Simulation summary

formula; space group; functional; K_0 [GPa]; observed
SrMg4Zn; Pmma; DFT (r2SCAN); 34; -
ordered Sc0.5Al0.25Ga0.25N; C2/m; hybrid DFT (HSE06); 236; -
MnNiZnGa; F-43m; DFT (r2SCAN); 133; -
ZrRuS; F-43m; DFT-PBEsol; 167; -
Sc2AuGa; P4/mmm; DFT (r2SCAN); 97; -
LiAsF6·3H2O; P63mc; r²SCAN+rVV10; 24; -
Ni7AlS16; R-3; DFT (r2SCAN); 93; -
hollandite-type MnO2; -; r²SCAN+U; 139; MnO2 (phase not stated): bulk modulus 340 GPa (polycrystal, adiabatic, Birch-Murnaghan fit, initial density 4.31 g/cm3, shock-wave Hugoniot)
Ga2AlS4; P-3m1; r²SCAN+rVV10; 40; -
HfNbTa2C4; P2/m; DFT-PBEsol; 314; -
Co4Ni5; I4/mmm; DFT (r2SCAN); 223; -
6R-PbI2; R-3m; r²SCAN+rVV10; 14; PbI2 (CdI2 type, P-3m1): bulk modulus 15.44 GPa (298 K, adiabatic, Hill average from single-crystal constants, Brillouin scattering)
Ag3VO4; P21212; DFT (r2SCAN); 76; -
LaAuBi2; P4/nmm; r²SCAN+rVV10; 66; -
Nb5W4Al; P4/mmm; DFT (r2SCAN); 218; -
Sc8CTe4Se3; R-3m; DFT (r2SCAN); 80; -
Ga5P3Se3; Pmm2; DFT (r2SCAN); 60; -
Zr3CdO; Cmcm; DFT (r2SCAN); 131; -
SrBa2YTe4; P2/m; MACE-MPA-0 (machine-learned potential); 36; -
TmTiGe; P4/nmm; DFT (r2SCAN); 98; -
Mn2SnS4; Cmmm; DFT (r2SCAN); 59; -
Mn3FeAg2Al6; I4mm; PET-OMat-S (machine-learned potential); 116; -
TiV5C4N2; C2; PET-OMAD-S (machine-learned potential); 274; -
MgIrNbO6; P42nm; DFT (r2SCAN); 194; -
NbV2S6; C2/m; r²SCAN+rVV10; 35; -
NbVCo; Amm2; DFT (r2SCAN); 195; -
Hf4C2O; C2/m; DFT (r2SCAN); 193; -
chalcopyrite BeGeAs2; -; r²SCAN+rVV10; 79; -
alpha-NaMnO2; -; DFT (r2SCAN); 104; -
BiSc4Te3; I4/mmm; r²SCAN+rVV10; 69; -
Mg4Ag2Au4InPb; P2/m; PET-OMat-S (machine-learned potential); 64; -
LaPd2PtGe; I4mm; DFT (r2SCAN); 131; -